DFT results

With MACE-MPA-0 (machine-learned potential), we obtain for CaNiN (space group P4/mmm) (-1.6% uniaxial strain along [001]) an E<sub>strain</sub> of 5.867 meV/atom and a tension-positive uniaxial stress of -8.126 GPa.
With r2SCAN+rVV10, we obtain for TlDySe<sub>2</sub> (space group R-3m, no. 166) (at T = 300 K) a phonon frequency below which 50% of the heat is carried of 37 cm⁻¹ and a phonon frequency below which 90% of the heat is carried of 143 cm⁻¹.
Calculations on NbS (space group Pnma, no. 62) with r²SCAN yield a σ<sub>abs</sub>/V for a small spherical nanoparticle in water at λ = 400–700 nm of 13 μm²/μm³ and a σ<sub>abs</sub>/V for a small spherical nanoparticle in water at λ = 700–1350 nm of 5.7 μm²/μm³.
With r2SCAN+rVV10 with HSE06 band edges, we obtain for the Bi<sub>2</sub>O<sub>2</sub>Se (112)/SrMg<sub>2</sub>As<sub>2</sub> (10-11) heterojunction a valence-band edge of Bi<sub>2</sub>O<sub>2</sub>Se above that of SrMg<sub>2</sub>As<sub>2</sub> of -0.929 eV and a conduction-band edge of Bi<sub>2</sub>O<sub>2</sub>Se above that of SrMg<sub>2</sub>As<sub>2</sub> of -1.84 eV.
Calculations on a freestanding sheet of CaI<sub>2</sub> (space group R-3m, no. 166) (thickness of 2 layers) with r2SCAN+D3(BJ) yield a cleavage energy E<sub>cl</sub> of 0.17 J m-2.
With GGA-PBEsol, we obtain for TiVSi<sub>4</sub> (space group F222, no. 22) a D<sub>calc</sub> of 4.47 g/cm^3, a formation energy ΔE<sub>cp</sub> relative to the most competing phases of 14 meV/atom and a density of states at the Fermi level of 0.32 per eV per atom.
Calculations on the phosphorus 2p3/2 core state in CsH<sub>2</sub>PO<sub>2</sub> (space group Pnma, no. 62) with HSE yield a binding energy E<sub>B</sub> (E<sub>VBM</sub> = 0) of 129.50 eV.
With r²SCAN, we obtain for NiTi2O5 (space group Cmcm) an a-axis lattice constant of 3.787 Å, a unit-cell edge length b of 9.558 Å and a c lattice constant of 9.920 Å.